{"compound": "CaPbSeO6", "space_group": "P312", "method": "LDA", "average electronic part of the relative permittivity": 4.225, "zero-frequency electronic refractive index (directional average)": 2.056, "linear birefringence (e-ray index minus o-ray index)": -0.314, "lowest optical phonon frequency at Γ (imaginary shown as negative) [cm⁻¹]": 89.38}
{"compound": "Rb3LaI6", "space_group": "C2/m", "method": "PBEsol", "average electronic part of the relative permittivity": 3.190, "zero-frequency electronic refractive index (directional average)": 1.786}